First-principles data

At the r²SCAN+rVV10 level, C14H12FNO2 (Pc) shows a unit cell volume (60 atoms) of 558.0 Å³. According to PET-OMAD-S (machine-learned potential), B3NP2 (P3m1) has a unit cell volume (12 atoms) of 116.3 Å³. According to DFT-PBEsol, orthorhombic Hf3PbC (Cmcm, #63) has a unit cell volume of 367.3 Å³, a number of atoms in the cell of 20 and a volume per atom of 18.37 Å³. According to PET-MAD-S 1.6 (machine-learned potential), InAl2 (P-3m1) has a unit cell volume (Z = 1) of 57.49 Å³. At the r²SCAN-L level, cubic Sc4C3 (I-43d, #220) shows a unit cell volume (28 atoms) of 373.0 Å³. At the r²SCAN+rVV10 level, trigonal ThZr2Se3S3 (P31m, #157) shows a unit cell volume (9 atoms) of 233.1 Å³. According to DFT (r2SCAN), rhombohedral Sr3Sc4O9 (R3, #146) has a unit cell volume (hexagonal axes, 48 atoms) of 656.6 Å³. According to DFT-PBE, hexagonal Li8CoS6 (P63cm, #185) has a unit cell volume of 534.0 Å³ and a number of formula units Z of 2. According to r²SCANh, monoclinic hafnium tungstate (C2/c, #15) has a unit cell volume of 571.1 Å³ and a number of atoms in the cell of 44. According to DFT (r2SCAN), hexagonal Na4Ba3N (P63/m, #176) has a unit cell volume of 680.8 Å³ and a number of atoms in the cell of 16. According to MACE-MPA-0+D3(BJ) (machine-learned potential), rhombohedral indium fluoride (R-3c, #167) has a unit cell volume (hexagonal axes, 24 atoms) of 369.1 Å³. According to DFT-PBE, cubic manganese (Fm-3m, #225) (remark: doubtful) has a unit cell volume of 43.18 Å³, a number of atoms in the cell of 4 and a volume per atom of 10.80 Å³. According to DFT (r2SCAN), tetragonal CaAlNbIr2 (I-4m2, #119) has a unit cell volume of 192.6 Å³ and a number of formula units Z of 2. At the r²SCAN+SOC level, monoclinic bismuth dioxide (C2/c, #15) shows a unit cell volume (24 atoms) of 344.1 Å³. According to DFT-PBEsol, tetragonal EuLiTeH (P4/nmm, #129) has a unit cell volume of 154.9 Å³ and a number of formula units Z of 2. At the DFT (r2SCAN) level, monoclinic Co3MnS4 (Pm, #6) shows a unit cell volume of 150.6 Å³, a number of atoms in the cell of 8 and a volume per atom of 18.83 Å³. At the SevenNet-0 (machine-learned potential) level, tetragonal Sr6CN2S (P4/mmm, #123) shows a unit cell volume (10 atoms) of 257.0 Å³ and a volume per atom of 25.70 Å³. At the OFR2 level, B2 LuPd shows a unit cell volume of 39.16 Å³ and a number of formula units Z of 1. At the DFT-PBEsol level, TiRh4Zn2Ge (I4mm) shows a unit cell volume (32 atoms) of 430.4 Å³. At the DFT (r2SCAN) level, rhombohedral germanium selenide (R3m, #160) shows a unit cell volume (hexagonal axes) of 143.0 Å³ and a number of atoms in the cell of 6. At the PET-MAD-S 1.6 (machine-learned potential) level, monoclinic TiGeN2O (Cm, #8) shows a unit cell volume (Z = 4) of 284.6 Å³. According to DFT-PBEsol, cubic Sr6SnSiNF (F-43m, #216) has a unit cell volume of 1066 Å³ and a number of formula units Z of 4. At the DFT (LDA) level, half-Heusler LiAlSi shows a unit cell volume of 199.3 Å³, a number of formula units Z of 4 and a volume per atom of 16.61 Å³. At the DFT (r2SCAN) level, orthorhombic LiBa2Au (Amm2, #38) shows a unit cell volume of 296.8 Å³ and a number of formula units Z of 2. According to DFT-PBEsol, cubic CuSb (Fm-3m, #225) has a unit cell volume of 151.9 Å³ and a number of atoms in the cell of 8. At the PBE+D3 level, trigonal magnesium orthosilicate (P-3m1, #164) shows a unit cell volume (Z = 2) of 149.6 Å³. At the PET-OMAD-S (machine-learned potential) level, tetragonal Ga3PAs2 (I-4m2, #119) shows a unit cell volume of 261.6 Å³ and a number of atoms in the cell of 12. According to PET-OMat-S (machine-learned potential), monoclinic Na2MnO3 (C2/m, #12) (remark: not the ground state) has a unit cell volume (24 atoms) of 261.3 Å³. According to r²SCAN+SOC, Sc2PBi (R-3m) has a unit cell volume (hexagonal axes) of 270.0 Å³, a number of atoms in the cell of 12 and a volume per atom of 22.50 Å³. At the r²SCAN+rVV10 level, triclinic IrOsSb4C6O6F26 (P1, #1) shows a unit cell volume of 660.4 Å³, a number of formula units Z of 1 and a volume per atom of 15.01 Å³. According to DFT (r2SCAN), trigonal Ti3Tc2Sn (P-3m1, #164) has a unit cell volume of 95.88 Å³, a number of formula units Z of 1 and a volume per atom of 15.98 Å³. According to DFT (r2SCAN), monoclinic Ag2Au3Ga2 (C2/m, #12) has a unit cell volume of 243.7 Å³, a number of atoms in the cell of 14 and a volume per atom of 17.41 Å³.